Calculated properties

## glassy lanthanum hafnium oxide (Hf/(La+Hf) = 0.4)
r2SCAN+rVV10 results
remark: a learned potential made the glass
mean Born charge of Hf: 4.74 e
mean Born charge of La: 4.14 e
mean Born charge of O: -2.58 e

## amorphous C35H34Si31 at 2.326 g/cm³
r2SCAN+rVV10 results
remark: a learned potential made the glass
mean Born charge of C: -2.07 e
mean Born charge of H: -0.14 e
mean Born charge of Si: 2.46 e

## glassy silicon titanium niobium oxide (Ti/(Si+Ti+Nb) = 0.3, Nb/(Si+Ti+Nb) = 0.09)
r2SCAN+rVV10 results
remark: a learned potential made the glass
mean Born charge of Nb: 5.06 e
mean Born charge of O: -1.92 e
mean Born charge of Si: 3.61 e
mean Born charge of Ti: 4.24 e

## glassy niobium zirconium yttrium scandium oxide (Zr/(Nb+Zr+Y+Sc) = 0.3, Y/(Nb+Zr+Y+Sc) = 0.2, Sc/(Nb+Zr+Y+Sc) = 0.16)
r2SCAN+rVV10 results
remark: a learned potential made the glass
mean Born charge of Nb: 5.68 e
mean Born charge of O: -2.47 e
mean Born charge of Sc: 3.83 e
mean Born charge of Y: 4.13 e
mean Born charge of Zr: 5.16 e

## glassy IGZO (Zn:In:Ga = 67:20:13)
r2SCAN+rVV10 results
remark: a learned potential made the glass
mean Born charge of Ga: 2.84 e
mean Born charge of In: 3.16 e
mean Born charge of O: -2.06 e
mean Born charge of Zn: 2.09 e

## glassy indium silicon germanium oxide (In0.77Si0.17Ge0.06O1.615)
r2SCAN+rVV10 results
remark: a learned potential made the glass
mean Born charge of Ge: 3.39 e
mean Born charge of In: 3.26 e
mean Born charge of O: -2.02 e
mean Born charge of Si: 3.22 e

## amorphous Si71K29 oxide
r2SCAN+rVV10 results
remark: a learned potential made the glass
mean Born charge of K: 1.17 e
mean Born charge of O: -1.59 e
mean Born charge of Si: 3.03 e

## amorphous Al51Hf26Y23 oxide
r2SCAN+rVV10 results
remark: a learned potential made the glass
mean Born charge of Al: 2.83 e
mean Born charge of Hf: 4.61 e
mean Born charge of O: -2.15 e
mean Born charge of Y: 3.72 e

## amorphous Zn31Al30In26Ga13 oxide
r2SCAN+rVV10 results
remark: a learned potential made the glass
mean Born charge of Al: 2.79 e
mean Born charge of Ga: 2.87 e
mean Born charge of In: 3.15 e
mean Born charge of O: -1.99 e
mean Born charge of Zn: 2.09 e

## amorphous Zn58Ga24Mg18 oxide
r2SCAN+rVV10 results
remark: a learned potential made the glass
mean Born charge of Ga: 2.76 e
mean Born charge of Mg: 2.04 e
mean Born charge of O: -1.98 e
mean Born charge of Zn: 2.05 e

## glassy silicon aluminum zirconium oxide (Al/(Si+Al+Zr) = 0.29, Zr/(Si+Al+Zr) = 0.21)
r2SCAN+rVV10 results
remark: a learned potential made the glass
mean Born charge of Al: 2.80 e
mean Born charge of O: -1.84 e
mean Born charge of Si: 3.35 e
mean Born charge of Zr: 4.44 e

## amorphous Si40La37Al23 oxide
r2SCAN+rVV10 results
remark: a learned potential made the glass
mean Born charge of Al: 2.72 e
mean Born charge of La: 4.00 e
mean Born charge of O: -1.99 e
mean Born charge of Si: 3.19 e